| crystal | symmetry | case | theory | remark | result |
|---|---|---|---|---|---|
| ferroelectric LN | - | substitutional indium impurity at the lithium site | DD-RSH-CAM | further charges may be stable | ZPL (h⁺ capture at q = +1) 4.89 eV; relaxation energy E_rel (hole capture, initial charge +1) 0.77 eV; average phonon energy for hole capture in charge state +1 96 meV; lower bound on the Huang–Rhys factor S for hole capture in charge state +1 8.0; crossing-point barrier for nonradiative multiphonon hole capture by the center in charge state +1 5.51 eV; peak photon energy emitted if hole capture by the +1 charge state is radiative 4.12 eV |
| KRb₃BeP₂ | R3m | - | PBEsol | - | electron effective mass 0.29 m₀ |
| potassium orthostannate (K₄SnO₄) | P1̄ | interstitial hydrogen atom, in the growth that favours it most | r2SCAN with HSE06 band edges | further charges may be stable | formation energy (EF = Eg/2) 0.08 eV |
| Hf₃Zr₃CuSb₂ | P6̄2m | - | r2SCAN | - | unscreened Drude plasma energy 2.89 eV; unscreened plasma energy (minimum over polarisation directions) 1.85 eV; energy of the lowest-lying plasmon 17.57 eV; solar-weighted absorptance of an optically thick sample 47 %; T_vis of a 10 nm film 24 %; spectral width of the hyperbolic regime 0.00 eV |
| CuGa2Se3I | Cm | - | r2SCAN+rVV10 | - | density of states effective mass for electrons 0.21 m₀; effective conduction band density of states (300 K) 2.3e+18 per cm³; energy separation to the next conduction band 0.32 eV; mh* 0.82 m₀; valence band DOS mass 2.5 m₀; NV (300 K) 9.9e+19 per cm³ |
| ilmenite-type TiSnO₃ | - | substitutional indium impurity at the tin site, in the growth that favours it most | r2SCAN+rVV10 with HSE06 band edges | further charges may be stable | formation energy (EF = Eg/2) 0.34 eV |
| F-43m ZnTe(110) on R-3c Al2O3(0001) | - | - | r2SCAN+rVV10 | - | work of separation W_sep 0.519 J m-2; closest atomic contact across the interface 1.94 Å; interfacial dipole energy 0.353 eV |
| RbSrCrCl₆ | P3̄1c | - | r2SCAN+U+rVV10 | - | magnetization M 0.33 μB per atom |